Calculated properties

We ran r2SCAN on tetragonal ordered SrZn$_2$Sn$_{0.5}$Si$_{1.5}$ (P-4m2, No. 115) and found that its D(E$_F$) with spin-orbit interaction is 0.16 per eV per atom.
We ran r2SCAN on orthorhombic Sr$_3$InGaSn$_2$ (Imm2, No. 44) and found that its D(E$_F$) with spin-orbit interaction is 0.28 per eV per atom.
We ran r2SCAN on monoclinic La$_4$Sn$_2$P (C2/m, No. 12) and found that its D(E$_F$) with spin-orbit interaction is 0.67 per eV per atom.
We ran r2SCAN on tetragonal ScPt$_2$Si$_2$ (P4/nmm, No. 129) and found that its D(E$_F$) with spin-orbit interaction is 0.50 per eV per atom and its binding energy per atom relative to free atoms (SOC included) is 5.73 eV atom⁻¹.
We ran r2SCAN on trigonal Li$_3$MgHg$_2$ (P-3m1, No. 164) and found that its D(E$_F$) with spin-orbit interaction is 0.30 per eV per atom.
We ran r2SCAN on Hf2Pd2Ga3 (C2/m) and found that its D(E$_F$) with spin-orbit interaction is 0.33 per eV per atom.
When orthorhombic LiTeI$_4$ (Cccm, No. 66) is calculated with r²SCAN+rVV10, the D(E$_F$) with spin-orbit interaction is 0.15 per eV per atom.
We ran r²SCAN+U on monoclinic La$_3$Mn$_4$CmO$_{12}$ (Pm, No. 6) and found that its D(E$_F$) with spin-orbit interaction is 0.10 per eV per atom.